Computed values

Formula	Symmetry	Method	Result
SrGaGeH	P3m1	DFT-PBEsol	unit cell volume 75.17 Å³; number of formula units Z 1
demicheleite-(I) (BiSI)	-	r²SCAN+D4	unit cell volume (Z = 4) 377.9 Å³; volume per atom 31.49 Å³